InOCl/HfNCl vdW heterojunction | r2SCAN+rVV10 | interfacial binding energy (Eb) 10.3 meV Å⁻² | van der Waals gap 3.26 Å | interfacial dipole step ΔV 0.0187 eV